Computed values

r²SCAN+rVV10 predicts that K3AuS13 (space group P2/c) has a mean Bader effective charge QB of K of 0.83 e, a mean Bader effective charge QB of Au of 0.36 e and a mean Bader effective charge QB of S of -0.22 e.

r²SCAN+rVV10 gives BiAg₂GeS₄ (space group Pmn2₁) a mean Bader effective charge QB of Ag of 0.43 e, a mean Bader effective charge QB of Bi of 1.00 e, a mean Bader effective charge QB of Ge of 1.35 e and a mean Bader effective charge QB of S of -0.80 e.